Computed values

According to DFT (r2SCAN), Zr8Co3Pd [C222] has a states at the Fermi level of 1.00 per eV per atom.
According to rVV10, ordered MoSSe0.5Te0.5 [Cm] (+2% biaxial strain in the (100) plane, other dimensions held) has a lowest optical phonon at the zone centre (negative if imaginary) of 98.55 cm⁻¹.
According to r2SCAN with spin–orbit coupling, mobile electrons in In2GeS [I-42d] (remark: The undoped crystal's own electrons and holes change the coefficient by 10 μV/K or more up to 10¹⁸ per cm³ at 600 K and up to 10¹⁸ at 900 K, and the second set's often at heavier doping and lower temperature too. Those values hang on the gap, and on giving electrons and holes the same relaxation time. r2SCAN usually makes a gap too narrow. HSE06 gives these bands a gap of 0.70 eV) has a Seebeck coefficient at 600 K (doping 1e+18 per cm³) of -197 μV/K and a Seebeck coefficient at 600 K (doping 1e+19 per cm³) of -81 μV/K.
According to DFT (r2SCAN), BaB2HfO6 [R-3] (+2% uniaxial strain along [11-20], other dimensions held) has a lowest optical phonon at the zone centre (negative if imaginary) of 76.10 cm⁻¹.
At the r2SCAN+rVV10 level, BiSnP [C2/m] shows a colour CIELAB (L*) of 86, a colour CIELAB (a*) of 0.00, a colour CIELAB (b*) of 2 and a colour CIELAB (C*) of 2.
At the DFT (r2SCAN) level, Mg3Rh2PtIn3 [P-62m] shows an interband ε2 (3 eV) of 13 and an interband ε2 (5 eV) of 7.6.
According to r2SCAN+rVV10, K2AcNpS4 [P2/m] has a magnetic moment of 0.00 μB per atom.
According to r2SCAN with HSE06 band edges, a Si substitutional on As in skutterudite iridium triarsenide (in the growth that favours it most) has a formation energy with Fermi level at valence band top (charge 0) of -0.07 eV and a formation energy with Fermi level at valence band top (charge -1) of -0.07 eV.
At the Boltzmann equation in r2SCAN+rVV10 level, Mo2SiSe2S4 [P2_1/m] shows a share of the lattice thermal conductivity that is tunnelling between modes at 300 K by the Boltzmann equation in r2SCAN of 0.85 %, a ratio of the lattice thermal conductivity in r2SCAN with dispersion forces at 300 K in the best direction to that in the worst of 38.8, a lattice thermal conductivity in its worst direction at 300 K by the Boltzmann equation in r2SCAN of 1.35 W/(m K), a mean width of the phonons, as a share of their frequency, in r2SCAN with dispersion forces at 300 K of 0.5 % and a mean lattice thermal conductivity at 300 K by the Boltzmann equation in r2SCAN of 31.83 W/(m K).
At the HSE06 with spin–orbit coupling level, mobile electrons in C2H6BiN9OS [P-1] shows a Seebeck coefficient at 300 K (doping 1e+18 per cm³) of -690 μV/K, a Seebeck coefficient at 300 K (doping 1e+19 per cm³) of -492 μV/K, a Seebeck coefficient at 300 K (doping 1e+20 per cm³) of -292 μV/K and a Seebeck coefficient at 300 K (doping 1e+21 per cm³) of -87 μV/K.
At the r2SCAN+rVV10 level, La6GeP2Te3 [C2/m] shows a resistivity times mean free path along worst axis of 36.4 ×10⁻¹⁶ Ω m².
At the DFT (r2SCAN) level, RuSnTe [P2_1/c] shows a mean Bader basin volume (Sn) of 20.9 Å³, a mean Bader basin volume (Ru) of 18.6 Å³ and a mean Bader basin volume (Te) of 26.1 Å³.